First-principles data

compound & space group & case & functional & remark & result \\
\hline
bcc vanadium & - & bismuth on a lattice site, sublattice concentration 1/32 & r²SCAN & - & density of states within about 0.4 eV of the Fermi level 1.393 states/eV per atom \\
Yb2Pd2In & P4/mbm & - & MVS & - & density of states within about 0.4 eV of the Fermi level 0.421 states/eV per atom \\
trigonal TiTa$_{3}$V$_{8}$ & P3m1 & neutral vacant vanadium site (site 1 of 4), 36 atoms per supercell & GAM & - & density of states within about 0.4 eV of the Fermi level 1.374 states/eV per atom \\
tetragonal Fe$_{6}$Cu$_{3}$PdNi$_{2}$ & P4/mmm & - & PBEsol & - & density of states within about 0.4 eV of the Fermi level 0.819 states/eV per atom; spin polarisation near the Fermi level -48.08 %; shear modulus (Hill average) 87.80 GPa; Young's modulus (Hill average) 228.6 GPa; elastic constant C11 349.7 GPa; elastic constant C12 71.17 GPa \\
beta-molybdenum diboride & - & palladium substituting for molybdenum, dopant: Pd, 25% & TM & - & density of states within about 0.4 eV of the Fermi level 0.206 states/eV per atom \\
tetragonal ZrTaC$_{2}$ & P4mm & - & HSE06 & - & density of states within about 0.4 eV of the Fermi level 0.217 states/eV per atom \\
orthorhombic Sr$_{2}$Pt$_{3}$Zn$_{4}$In & C222 & aluminum substituting for zinc (site 1 of 3), sublattice concentration 1/12 & HSE06 & - & density of states within about 0.4 eV of the Fermi level 0.342 states/eV per atom \\
orthorhombic Rh$_{5}$Sn & Cmmm & neutral vacant rhodium site (site 3 of 3), 36 atoms per supercell & r²SCAN+D3(BJ)-ATM & - & density of states within about 0.4 eV of the Fermi level 1.127 states/eV per atom \\
triclinic Ta$_{4}$VMoC$_{4}$ & P$\bar{1}$ & scandium substituting for tantalum (site 2 of 2), sublattice concentration 1/12 & N12 & - & density of states within about 0.4 eV of the Fermi level 0.536 states/eV per atom \\
hexagonal IrCo$_{9}$ & P$\bar{6}$m2 & nickel substituting for cobalt (site 4 of 5), dopant: Ni, 11.1% & r²SCAN & - & density of states within about 0.4 eV of the Fermi level 0.832 states/eV per atom; spin polarisation near the Fermi level -56.74 %; net spin moment of the cell 15.68 μB; largest spin moment on one atom 1.973 μB \\
Ti2Nb2WRu3 & I4mm & - & r²SCAN+rVV10 & - & density of states within about 0.4 eV of the Fermi level 0.529 states/eV per atom \\
rhombohedral MnAsTe$_{2}$ & R$\bar{3}$m & 1/1 superlattice & r²SCAN & - & density of states within about 0.4 eV of the Fermi level 0.604 states/eV per atom; spin polarisation near the Fermi level -44.05 %; largest spin moment on one atom 4.142 μB \\
rhombohedral HfTa$_{3}$Nb$_{3}$C$_{7}$ & R3m & - & r²SCAN & - & density of states within about 0.4 eV of the Fermi level 0.299 states/eV per atom \\
Co4SnSb12 & Im-3 & - & optB86b-vdW & - & density of states within about 0.4 eV of the Fermi level 0.364 states/eV per atom \\
tetragonal RuCd$_{2}$ & I4/mcm & - & optB86b-vdW & - & density of states within about 0.4 eV of the Fermi level 0.663 states/eV per atom \\
1T-SiTe2 & P-3m1 & Al substituting for Si, 4.17% Al & MS0 & - & density of states within about 0.4 eV of the Fermi level 0.423 states/eV per atom \\
Ti4NiGaN2 & P-6m2 & - & PBEsol & - & density of states within about 0.4 eV of the Fermi level 0.623 states/eV per atom \\
Nb4Ga2BC & P-31m & - & optB88-vdW & - & density of states within about 0.4 eV of the Fermi level 0.380 states/eV per atom \\
tetragonal YPdSb$_{2}$ & P4/nmm & - & PBEsol & - & density of states within about 0.4 eV of the Fermi level 0.546 states/eV per atom; shear modulus (Hill average) 31.43 GPa; Young's modulus (Hill average) 83.01 GPa; elastic constant C11 112.1 GPa; elastic constant C12 52.26 GPa; elastic constant C13 63.56 GPa \\
tetragonal Y$_{3}$Pd$_{12}$Bi & P4/mmm & - & PBEsol & - & density of states within about 0.4 eV of the Fermi level 0.461 states/eV per atom \\
orthorhombic Mo$_{5}$B$_{2}$P & Fmmm & carbon substituting for boron, sublattice concentration 1/8 & PBEsol & - & density of states within about 0.4 eV of the Fermi level 0.649 states/eV per atom \\
triclinic MoRuCoAl$_{9}$ & P1 & - & HSE06 & - & density of states within about 0.4 eV of the Fermi level 0.154 states/eV per atom; spin polarisation near the Fermi level -3.94 %; largest spin moment on one atom 1.683 μB \\
tetragonal V$_{2}$CrCo$_{9}$ & P4/mmm & - & optB88-vdW & - & density of states within about 0.4 eV of the Fermi level 1.108 states/eV per atom \\
tetragonal Zr$_{2}$Ti$_{4}$CrN$_{7}$ & I4/mmm & vanadium substituting for titanium (site 2 of 2), dopant: V, 5% & r²SCAN & not the ground state; doubtful: the cell isn't fully relaxed & density of states within about 0.4 eV of the Fermi level 0.390 states/eV per atom; spin polarisation near the Fermi level -1.21 %; net spin moment of the cell 13.4 μB; largest spin moment on one atom 2.575 μB \\